r²SCAN+rVV10 gives K$_{2}$ZrTiO$_{6}$ (#8) (under uniaxial strain of -0.8% in the [100] direction) (remark: doubtful) a hole conductivity effective mass (directional harmonic mean) of 4.693 m_0.
r2SCAN predicts that SrCuGa (P-62m) has a strontium 4d density of states at the Fermi energy per eV per strontium atom of 0.59, a copper 3d density of states at the Fermi energy per eV per copper atom of 0.094, a gallium 4s density of states at the Fermi energy per eV per gallium atom of 0.043 and a gallium 4p density of states at the Fermi energy per eV per gallium atom of 0.57.
BEEF-vdW, on RPBE's structures predicts that the Hf$_{3}$ZrO(4$\bar{2}$$\bar{2}$3) surface (#148) (slab: large) has an adsorption energy ΔE_H calculated with the BEEF-vdW functional of -1.15 eV.
r²SCAN+rVV10 predicts that Im$\bar{3}$m potassium(110) on I$\bar{4}$2m NiSi$_{3}$P$_{4}$(102) has a minimum atom–atom distance between film and substrate of 2.97 Å and an interfacial dipole shift of -2.75 eV.